According to OFR2, ScAu₂Sb in P4/mmm has a cell volume V (Z = 1) of 77.74 Å³ and a volume per atom of 19.44 Å³. According to DFT (r2SCAN), TlMnCl₃ in Pnma has a unit-cell volume (20 atoms) of 506.2 Å³. According to RPBE, B1 TiC has a conventional cell volume of 82.98 Å³ and a number of atoms in the cell of 8. At the hybrid DFT (HSE06) level, Pt₄Ni in I4/m shows a cell volume of 146.0 Å³, a number of atoms in the cell of 10 and a volume per atom of 14.60 Å³. At the DFT (r2SCAN) level, Nb₃Ni₃C in Fd3̄m shows a conventional cell volume of 1448 Å³, a number of atoms in the cell of 112 and a volume per atom of 12.93 Å³. At the DFT (PBE) level, Tl2InSbS4 in P-42m shows a cell volume V of 483.7 Å³ and a number of atoms in the cell of 16. According to DFT (PBEsol), wadeite-type K₂HfSi₃O₉ has a cell volume V of 422.4 Å³ and a number of formula units Z of 2. According to DFT (r2SCAN), Cs₂Cu₃ZrF₁₂ in R3̄m has a unit-cell volume (hexagonal axes, Z = 3) of 907.7 Å³. According to DFT (PBEsol), KCaI₃ in Cmcm has a unit cell volume (Z = 4) of 777.3 Å³ and a volume per atom of 38.87 Å³. According to GFN1-xTB (tight binding), diamond-cubic Ge in Fd3̄m has a volume of the conventional unit cell of 195.1 Å³ and a number of atoms in the cell of 8. At the DFT (PBEsol) level, hcp Ru in P63/mmc shows a unit cell volume (2 atoms) of 26.64 Å³ and a volume per atom of 13.32 Å³. At the AM05 level, ordered V₃Te₀.₅Se₀.₅ in Pm3̄ shows a unit cell volume (8 atoms) of 108.0 Å³. According to DFT (PBEsol), Rb₃OsS₄ in I4/mmm has a unit cell volume of 450.9 Å³ and a number of atoms in the cell of 16. At the PBEsol+D3 level, Cd₂SeS in P4̄m2 shows a volume of the conventional unit cell of 103.4 Å³ and a number of formula units Z of 1. At the MACE-MPA-0 (machine-learned potential) level, Fe₂Ru₄InGa in P4/mmm shows a volume of the conventional unit cell of 115.0 Å³ and a number of formula units Z of 1. At the r²SCAN+rVV10 level, Bi₂ZrSnS₆ in Pmn2₁ shows a cell volume (Z = 8) of 2035 Å³. At the r²SCAN+rVV10 level, NaBiSe2 in P41212 shows a conventional cell volume (16 atoms) of 422.7 Å³ and a volume per atom of 26.42 Å³. According to DFT (PBEsol), ZnPdNiIn in F4̄3m has a volume of the conventional unit cell (Z = 4) of 231.4 Å³. At the EAM (force field) level, CoPd₅ in C2/m shows a conventional cell volume of 170.5 Å³ and a number of atoms in the cell of 12. At the DFT (r2SCAN) level, MgHgSi₂P₄ in I4̄ shows a cell volume of 335.8 Å³ and a number of formula units Z of 2. At the r²SCAN+rVV10 level, KZnInCl₄ in P2₁/m shows a unit-cell volume of 384.0 Å³, a number of formula units Z of 2 and a volume per atom of 27.43 Å³. At the TM level, Pd₂ZnAl in Fm3̄m shows a volume of the conventional unit cell (16 atoms) of 223.0 Å³. According to DFT (r2SCAN), Ag3In2AlO6 in C2/m has a volume of the unit cell of 321.4 Å³ and a number of formula units Z of 2. At the DFT (r2SCAN) level, α-Zr(HPO₃)₂ shows a unit-cell volume of 144.3 Å³ and a number of formula units Z of 1.